Computed values

With r²SCAN, we obtain for Ga1 Rh1 Sr1 (P4/nmm) (-1.5% biaxial strain in the (001) plane) a lowest zone-center optical phonon frequency (negative if imaginary) of 92.66 cm^-1.

Calculations on C1 Ge3 Pb1 Si3 (Pmm2) with r²SCAN yield a lowest zone-center optical phonon frequency (negative if imaginary) of 80.77 cm^-1.

With r²SCAN, we obtain for Au2 Nb1 V1 (P4/mmm) a lowest zone-center optical phonon frequency (negative if imaginary) of 76.01 cm^-1.

With vdW-DF-cx, we obtain for Cl4 Rb2 Zn1 (I4/mmm) a lowest zone-center optical phonon frequency (negative if imaginary) of 49.12 cm^-1.

Calculations on ordered Ba₀.₂₅Sr₀.₇₅AgIn (Pm) with r²SCAN yield a lowest zone-center optical phonon frequency (negative if imaginary) of 44.68 cm^-1.

Calculations on ZrPtIn5 (P4/mmm) with PET-MAD-S 1.6 (machine-learned potential) yield a lowest zone-center optical phonon frequency (negative if imaginary) of 68.30 cm^-1.

With SOGGA11, we obtain for K1 Li2 O4 V1 (I4̄2m) (remark: doubtful: it relaxed to a cell whose proportions differ from the given one's by over 8%) a lowest zone-center optical phonon frequency (negative if imaginary) of -57.96 cm^-1, a direction-averaged optical dielectric constant of 2.837, a polarization-averaged long-wavelength refractive index of 1.684 and an optical birefringence (extraordinary minus ordinary) of 0.029.

With PBEsol, we obtain for Ta2CoIrSi2 (P-4m2) a lowest zone-center optical phonon frequency (negative if imaginary) of 82.93 cm^-1.

With rVV10, we obtain for Hf3 S2 Se1 Te3 (R3) (-3% biaxial strain in the (0001) plane, other dimensions held) a lowest zone-center optical phonon frequency (negative if imaginary) of 64.55 cm^-1.

Calculations on Al3 Ir1 Ni1 Zn1 Zr3 (P6̄) with PBEsol yield a lowest zone-center optical phonon frequency (negative if imaginary) of 118.7 cm^-1, an e-ph resistivity at 300 K (I ∥ ab) of 153.3 μΩ-cm, a phonon-limited resistivity along the c axis at 300 K of 25.75 μΩ-cm, a λe-ph of 0.297 and an electronic mean free path ℓ at 300 K of 5.311 nm.

Calculations on S2 Se4 Sn3 (P3m1) (-1% uniaxial strain along [0001]) with HSE06+D3(BJ) yield a lowest zone-center optical phonon frequency (negative if imaginary) of 26.18 cm^-1.

Calculations on Pd1 Ta1 (P4/nmm) (+1.6% uniaxial strain along [100], other dimensions held) with EAM (force field) yield a lowest zone-center optical phonon frequency (negative if imaginary) of 110.2 cm^-1.

With WC, we obtain for ordered Cd₀.₇₅Zn₀.₂₅O (P4̄3m) a lowest zone-center optical phonon frequency (negative if imaginary) of 72.60 cm^-1.

With PBEsol, we obtain for Al1 In1 O7 Si2 (C2) a lowest zone-center optical phonon frequency (negative if imaginary) of 70.80 cm^-1, a direction-averaged optical dielectric constant of 3.384 and a polarization-averaged long-wavelength refractive index of 1.839.

With PBEsol, we obtain for O6 Sr2 Ta1 Tl1 (C2/m) a lowest zone-center optical phonon frequency (negative if imaginary) of 60.64 cm^-1, a direction-averaged optical dielectric constant of 5.227 and a polarization-averaged long-wavelength refractive index of 2.286.

With PBEsol, we obtain for Ca1 Zn4 (I4/mmm) a lowest zone-center optical phonon frequency (negative if imaginary) of 80.32 cm^-1.

With MACE-MPA-0 (machine-learned potential), we obtain for Mg2 Pt3 Ta1 (P4/mmm) a lowest zone-center optical phonon frequency (negative if imaginary) of 58.20 cm^-1.

With HSE12s, we obtain for Ca4Ga6O13 (I-43m) (on the lattice of Ca4Al6O13) a lowest zone-center optical phonon frequency (negative if imaginary) of -52.67 cm^-1.

With r²SCAN, we obtain for Ga4 Lu1 N5 (I4/m) a lowest zone-center optical phonon frequency (negative if imaginary) of -224.1 cm^-1, a direction-averaged optical dielectric constant of 7.998 and a polarization-averaged long-wavelength refractive index of 2.828.

With PBEsol, we obtain for Al1 C1 O1 Y1 (P6₃mc) a lowest zone-center optical phonon frequency (negative if imaginary) of 101.5 cm^-1, a direction-averaged optical dielectric constant of 7.553, a mean κ_lat (T = 300 K) of 20.86 W m⁻¹ K⁻¹, a phonon thermal conductivity κph in the plane normal to c at 300 K of 21.18 W m⁻¹ K⁻¹, an average κL at 300 K (isotopically pure) of 20.87 W m⁻¹ K⁻¹ and a polarization-averaged long-wavelength refractive index of 2.748.

With SevenNet-0 (machine-learned potential), we obtain for Ge6 S5 Te1 (C2/m) (remark: doubtful: it relaxed to a cell whose proportions differ from the given one's by over 8%) a lowest zone-center optical phonon frequency (negative if imaginary) of -78.31 cm^-1.

With PET-MAD-S 1.6 (machine-learned potential), we obtain for TaNbBi2 (Pmm2) a lowest zone-center optical phonon frequency (negative if imaginary) of 41.85 cm^-1.

Calculations on Al3 As1 N1 P1 (Imm2) (-1% uniaxial strain along [010]) with PBEsol yield a lowest zone-center optical phonon frequency (negative if imaginary) of 94.40 cm^-1, a mean κ_lat (T = 300 K) of 20.48 W m⁻¹ K⁻¹ and an average κL at 300 K (isotopically pure) of 20.48 W m⁻¹ K⁻¹.

Calculations on Ga2BN3 (Imm2) with MACE-MPA-0 (machine-learned potential) yield a lowest zone-center optical phonon frequency (negative if imaginary) of 158.6 cm^-1.